Simulation summary

Formula  Symmetry  Case  Method  Calculated cell absorber Eg [eV]
SbI₂Cl  P1̄, no. 2  light: 405, lifetime: 1, gap: HSE06, bands: semilocal  HSE06, with r²SCAN's spin-orbit correction  3.02